Calculated properties

compound	space group	theory	result
Ni1 Pd1 Tl12	I4/mmm	MACE-MPA-0 (machine-learned potential)	volume of the unit cell 797.7 Å³; number of atoms in the cell 28
ordered Mg0.375Cd0.625S	Pm	LDA	cell volume V 371.8 Å³; number of atoms in the cell 16
Cs1 Er1 O2	P6_3/mmc	r²SCAN+rVV10	unit cell volume (Z = 2) 141.9 Å³
Al3GaSb3Bi	Pmm2	PBEsol	cell volume 238.1 Å³; number of atoms in the cell 8
Ag3 In4 Sb1	Pm	PBEsol	unit cell volume 183.4 Å³; number of formula units Z 1; volume per atom 22.93 Å³
CmH2Cl	P-3m1	r²SCAN+rVV10	volume of the conventional unit cell (8 atoms) 122.7 Å³; volume per atom 15.34 Å³
Mo2 S2 Sb1	P2_1/m	r2SCAN	volume of the conventional unit cell 192.0 Å³; number of formula units Z 2
Br4 Tl2 Zn1	P2_1/m	r²SCAN+rVV10	volume of the unit cell (14 atoms) 443.2 Å³
niobium nitride	I4_1md	LDA	unit cell volume 84.03 Å³; number of atoms in the cell 8
Al2 In1 N4 Y1	I-4m2	PBEsol	cell volume (Z = 2) 178.1 Å³
Ba1 In2 Ir4 Sn4	I-42m	PBEsol	cell volume V (Z = 2) 480.7 Å³
Ti3MoC3	Cmcm	r2SCAN	unit-cell volume 315.0 Å³; number of formula units Z 4
Ag2 Ge1 S3 Te1 Zn1	P1	r²SCAN+rVV10	volume of the unit cell (8 atoms) 183.5 Å³; volume per atom 22.94 Å³
B1 Co3 Mn1	Pm-3m	r2SCAN	unit cell volume 53.80 Å³; number of formula units Z 1
Ag1 Se2 Tl1	R-3m	PBEsol	unit-cell volume (hexagonal axes, Z = 3) 270.5 Å³
VW7Mo4Pd4	I4mm	r2SCAN	cell volume V 492.2 Å³; number of atoms in the cell 32
Co6 Ge6 Ta1	P6/mmm	MACE-MPA-0 (machine-learned potential)	unit-cell volume (13 atoms) 169.0 Å³
CsFeSiO4	F-43m	r²SCAN+U	unit cell volume 518.0 Å³; number of formula units Z 4
Cu4TiS4	I-42m	PET-OMAD-S (machine-learned potential)	cell volume (18 atoms) 299.9 Å³
Pb3 Sn1	Cm	PBE	cell volume 337.6 Å³; number of formula units Z 2
double perovskite Sr2LuRuO6	-	r2SCAN	volume of the conventional unit cell (20 atoms) 266.8 Å³
PaFeNiH6	P-6m2	r2SCAN	unit cell volume 67.59 Å³; number of formula units Z 1
STO	Amm2	MACE-MPA-0 (machine-learned potential)	unit-cell volume (Z = 2) 123.7 Å³
antiperovskite rubidium auride oxide	-	r²SCAN+rVV10	cell volume V (5 atoms) 161.8 Å³